Computed values

delafossite CuFeO2 in R-3m; r2SCAN+U; cell volume V (hexagonal axes): 137.5 Å³; number of formula units Z: 3; volume per atom: 11.46 Å³
RuPtGa2 in Fm-3m; vdW-DF-C09; cell volume V: 226.4 Å³; number of atoms in the cell: 16
ScPt5Si in P4/mmm; r2SCAN meta-GGA; cell volume V: 109.5 Å³; number of atoms in the cell: 7; volume per atom: 15.64 Å³
Lu2Cu(SO4)2(TeO3)2 in P-1; r2SCAN meta-GGA; cell volume V (Z = 1): 295.1 Å³
TaSe4 in P4/mcc; r2SCAN meta-GGA; cell volume V (Z = 2): 229.1 Å³; volume per atom: 22.91 Å³
Sc2Zr4In3 in C2/m; r2SCAN meta-GGA; cell volume V (Z = 2): 409.1 Å³
Sn4GeSi4C3 in Cm; DFT (PBE); cell volume V: 467.2 Å³; number of formula units Z: 2
Sr2AgPdNi7Au in P-6m2; MACE-MPA-0 (machine-learned potential); cell volume V: 199.1 Å³; number of formula units Z: 1
RhCu3Ag in Cm; optB88-vdW; cell volume V: 136.5 Å³; number of formula units Z: 2
Rb2AcOsO6 in Fm-3m; DFT (PBEsol); cell volume V (Z = 4): 650.2 Å³
Ag2AlInCl8 in P-1; PET-OMat-S+D3(BJ) (machine-learned potential); cell volume V: 286.3 Å³; number of formula units Z: 1; volume per atom: 23.86 Å³
BiAuO3 in Pnma; r2SCAN meta-GGA; cell volume V (20 atoms): 326.2 Å³